{"formula": "ZrPtSe3Te", "sg": "Cm", "xc": "PBE+D3(BJ)", "unit-cell volume [Å³]": 289.0, "number of formula units Z": 2}
{"formula": "Cu3ZnV4O14", "sg": "P1", "xc": "r2SCAN+U", "volume of the conventional unit cell [Å³]": 293.3, "number of atoms in the cell": 22, "volume per atom [Å³]": 13.33}
{"formula": "InGa3Al2N6", "sg": "P3m1", "xc": "PET-OMAD-S (machine-learned potential)", "unit cell volume (12 atoms) [Å³]": 140.7}
{"formula": "(HClO)2(Cl2)", "sg": "P21/c", "xc": "PBE+D3", "cell volume V [Å³]": 323.5, "number of atoms in the cell": 16}
{"formula": "ZnSn", "sg": "P-6m2", "xc": "GGA-PBEsol", "conventional cell volume (Z = 1) [Å³]": 43.04}
{"formula": "monoclinic InSbSe", "sg": "C2/m, monoclinic", "xc": "r2SCAN+rVV10", "unit cell volume [Å³]": 341.0, "number of atoms in the cell": 12}
{"formula": "trigonal ordered HgSe0.75Te0.25", "sg": "P3m1, trigonal", "xc": "SevenNet-l3i5 (machine-learned potential)", "unit cell volume [Å³]": 259.8, "number of atoms in the cell": 8}
{"formula": "monoclinic Ta2NbS6", "sg": "Cm, monoclinic", "xc": "r2SCAN+D3(BJ)", "volume of the conventional unit cell (Z = 2) [Å³]": 349.8, "volume per atom [Å³]": 19.44}